First-principles data

According to TM, CaGeO3 [R-3] has a unit cell volume (hexagonal axes, 30 atoms) of 352.2 Å³ and a volume per atom of 11.74 Å³.
According to DFT-r2SCAN, orthorhombic Mg₅AgIn₂ [Imm2, #44] has a unit cell volume (16 atoms) of 341.9 Å³ and a volume per atom of 21.37 Å³.
At the DFT-r2SCAN level, monoclinic YAuZn₁₁ [C2/m, #12] shows a unit cell volume (Z = 2) of 403.0 Å³.
At the vdW-DF-cx level, antifluorite K2Se [Fm-3m] shows a unit cell volume of 451.9 Å³ and a number of formula units Z of 4.
According to r2SCAN+SOC, γ-TiAl [P4/mmm] has a unit cell volume (2 atoms) of 32.11 Å³ and a volume per atom of 16.06 Å³.
According to MACE-MPA-0 (machine-learned potential), tetragonal Na₂BaPtO₄ [I4̄m2, #119] has a unit cell volume (16 atoms) of 258.8 Å³ and a volume per atom of 16.18 Å³.
At the SCAN level, rhombohedral Na₃Li(SO₄)₂·6H₂O [R3c, #161] shows a unit cell volume (hexagonal axes) of 1789 Å³ and a number of atoms in the cell of 192.
At the DFT-r2SCAN level, tetragonal Ti₂AgGa₄Al [P4/mmm, #123] shows a unit cell volume (Z = 1) of 124.7 Å³ and a volume per atom of 15.59 Å³.